DFT results

Crystal & Symmetry & Case & Method & Remark & Result \\
\hline
BaAu₂SnS₄ & C222₁, No. 20 & chromium substituting for tin (Cr_Sn) & r2SCAN+rVV10 with HSE06 band edges & further charges may be stable & acceptor ionization energy (0/−) 0.79 eV; charge-state transition level (0/−) under the CBM 0.69 eV \\
ordered Zr₀.₅Ti₁.₅NS & P3m1, No. 156 & - & SevenNet-0 (machine-learned potential) & - & c44 110.6 GPa; Poisson's ratio νH in the Hill approximation 0.296; polycrystalline P-wave velocity 7.372 km/s; polycrystalline transverse sound velocity 3.969 km/s; Debye temperature ΘD from the average sound velocity 565.1 K \\